Computed values

Mg₂Zn₂Te₃Se in #5 was studied in r2SCAN+rVV10, where its volumetric mass density equals 4.60 g/cc, its decomposition energy (negative if stable) equals 47 meV per atom and its E_coh per atom equals 3.00 eV atom⁻¹.
LaCoHf₂N₄ in #71 was studied in r2SCAN meta-GGA, where its volumetric mass density equals 10.42 g/cc, its decomposition energy (negative if stable) equals -22 meV per atom, its E_coh per atom equals 6.64 eV atom⁻¹ and its DOS(E_F) equals 0.02 per eV per atom.